Computed values

formula; case; theory; spin splitting of the conduction band edge (r2SCAN+G0W0) [eV]; exchange splitting of the valence band maximum from G₀W₀ on top of r²SCAN [eV]
K2NiF4-type Sr₂VO₄; start: r²SCAN; G₀W₀@r²SCAN; 0.00; 0.00